Crystal	Space group	Theory	Result
Cl7K3Mg2	I4/mmm	r2SCAN+rVV10	conventional cell volume 611.0 Å³; number of formula units Z 2
BaLa2MgSr8	Imm2	SevenNet-l3i5 (machine-learned potential)	conventional cell volume (Z = 2) 1164 Å³
strontium squarate	I41/amd	HSE06 hybrid DFT	conventional cell volume 548.4 Å³; number of formula units Z 4
sodium hydride	Fm-3m	r2SCAN meta-GGA	conventional cell volume (8 atoms) 110.3 Å³; volume per atom 13.78 Å³